CuAu-I ordered GaInAs<sub>2</sub> (P-4m2, #115) was studied in MACE-MPA-0 (machine-learned potential), where its unit cell volume (4 atoms) equals 107.1 Å³.
HfIr3Te2 (P-3m1) was studied in r2SCAN+D4, where its unit cell volume (12 atoms) equals 239.9 Å³.
Within PET-OMAD-S (machine-learned potential), orthorhombic Zr<sub>4</sub>V<sub>4</sub>Al<sub>3</sub>Ga intermetallic (Amm2, #38) is found to have a unit cell volume of 412.3 Å³ and a number of formula units Z of 2.
hexagonal barium aluminum germanide (BaAlGe) (P-6m2, #187) was studied in DFT-r2SCAN, where its unit cell volume (Z = 1) equals 85.35 Å³.